hybrid DFT (HSE06) predicts that orthorhombic La3TaO7 [Pnma, orthorhombic] has a computed band gap of 5.2 eV. As measured, La3TaO7 (orthorhombic weberite, Cmcm) has a band gap of 4.6 eV. DFT (r2SCAN) gives hexagonal VMoN2 [P6_3/mmc, hexagonal] a computed band gap of 0.0 eV. DD-r2SCANH with spin-orbit coupling gives AlAsO4 [P3221] a computed band gap of 8.8 eV. DFT (r2SCAN) gives TlSm2F7 [Cmmm] (remark: 4f levels left out) a computed band gap of 5.8 eV. hybrid DFT (HSE06) predicts that Li3Ti4PdPt3In3Sn [R3m] has a computed band gap of 1.0 eV. HSE06+D3 predicts that rhombohedral C5N4 [R3c, rhombohedral] (P = 1.5 GPa) has a computed band gap of 7.3 eV. hybrid DFT (HSE06) predicts that SrAg2GaS4 [I-42m] has a computed band gap of 0.0 eV. DFT (LDA) predicts that orthorhombic ordered Ba0.5Sr0.5Rh2GeAs [Amm2, orthorhombic] has a computed band gap of 0.0 eV. hybrid DFT (HSE06) gives monoclinic Na4CuPd3O8 [C2/m, monoclinic] a computed band gap of 2.2 eV. hybrid DFT (HSE06) gives tetragonal Nb2FeNiSn2 [I-42d, tetragonal] a computed band gap of 0.7 eV. revTPSS gives trigonal PdAg2 [P-3m1, trigonal] a computed band gap of 0.0 eV. DFT (r2SCAN) predicts that rhombohedral NaHg2IO6 [R-3, rhombohedral] has a computed band gap of 1.1 eV.